Simulation summary

Crystal  Space group  measured  Functional  Remark  Bulk modulus B_0 [GPa]
calcite-type iron carbonate  -  bulk modulus = 123.7 GPa (siderite)  BEEF-vdW, under hydrostatic pressure  -  92
NbCo4Pt  F-43m  -  r2SCAN meta-GGA  doubtful  224
BaCa2LaCo  P4/mmm  -  r2SCAN meta-GGA  -  22
ordered LaGe0.25Si0.75  Cm  -  r2SCAN meta-GGA  -  65
HfHgGa2  P4/mmm  -  MACE-MPA-0 (machine-learned potential)  -  99
ScPt2Zn3  P6/mmm  -  r2SCAN meta-GGA  -  146
TaWNb2Si4As4  I4mm  -  DFT (PBEsol)  -  175
Zn2NiAsO6  C2/c  -  r2SCAN+U  -  175
Cu3Co3Se8  R-3m  -  r2SCAN meta-GGA  -  95
Hf2Ti3Fe6Co2Sn3  R-3m  -  r2SCAN meta-GGA  -  127
Pt2Te3S  P-3m1  -  r2SCAN+rVV10  -  53
RhNiAl2  P4/mmm  -  DFT (PBEsol)  -  191